DFT results

crystal, symmetry, system, functional, remark, result
HgCd2Te2Se, Cmc21, "missing Cd atom, in the growth limit that most favours this defect", r²SCAN+rVV10 with HSE06 band edges, further charges may be stable, formation energy with Fermi level at valence band top (charge +4) 1.84 eV; formation energy with Fermi level at valence band top (charge +3) 1.52 eV; formation energy with Fermi level at valence band top (charge +2) 1.24 eV; formation energy with Fermi level at valence band top (charge 0) 1.44 eV; formation energy with Fermi level at valence band top (charge -1) 2.10 eV; formation energy with Fermi level at valence band top (charge -2) 2.36 eV
CaTi2O5, C2, -, r2SCAN, -, computed smallest direct gap 3.214 eV
Mg7Sn, I4/mmm, -, r2SCAN, -, width of hyperbolic range 0.00 eV; mean interband ε2 from 800 to 2500 nm 58
LiZn2FeS4, Pmc21, -, HSE06, -, computed least direct gap 0.84 eV
Pb2ZrTiO6, R3m, interstitial Cu, DD-RSH-CAM, -, zero phonon line (hole capture at charge +1) 3.01 eV; relaxation energy (hole capture at charge +1) 1.37 eV; emission peak if radiative (hole capture at charge +1) 1.64 eV; emission width at 300 K (hole capture at charge +1) 0.72 eV
HgPuV2O8, C2/m, -, r²SCAN+U, -, mean Bader charge (Hg) 1.18 e; mean Bader charge (Pu) 2.61 e; mean Bader charge (V) 2.30 e; mean Bader charge (O) -1.05 e
BiMnO(AsO4), P-1, -, r²SCAN+U, -, isochoric specific heat at 298 K 0.368 J/(g K)
RaRhF5, Immm, -, HSE06, -, computed least direct gap 2.53 eV; computed band gap with spin-orbit coupling 2.28 eV; computed least direct gap with spin-orbit coupling 2.54 eV